Task: estimate the r2SCAN+U result for calcium ferrite (CaFe2O4).
Answer: rms displacement u_rms of O along [100] at T = 298 K 0.071 angstrom, root-mean-square displacement of oxygen atoms along b at 298 K 0.068 angstrom and 298 K rms displacement ⟨u_c²⟩^(1/2) of oxygen atoms 0.070 angstrom

Task: estimate the r2SCAN+U result for Sr2CrOsO6 (R-3).
Answer: 298 K rms displacement ⟨u_c²⟩^(1/2) of oxygen atoms 0.092 angstrom and root-mean-square displacement of oxygen perpendicular to the c axis at 298 K 0.086 angstrom